Compound & Symmetry & Case & Theory & Share of the heat-carrying phonons' scattering that is by four-phonon collisions at 300 K by the Boltzmann equation in r2SCAN [%] & Free path beyond which half of the heat is carried at 300 K by the Boltzmann equation in r2SCAN [nm] \\
\hline
MgMnTe$_2$ & I$\bar{4}$2d, No. 122 & temperature: 300 & r2SCAN & 27.0 & 301.1 \\
Fe$_2$Ga$_2$AlN$_5$ & I$\bar{4}$m2, No. 119 & temperature: 300 & r2SCAN & 5.6 & 252.4 \\